Au2AgSn4 [R-3m] by DFT-PBEsol -> cell volume (hexagonal axes, Z = 3) 493.4 Å³
Tl2Ba2Mg11Sb2F34 [P-1] by DFT (r2SCAN) -> unit-cell volume 673.7 Å³, number of atoms in the cell 51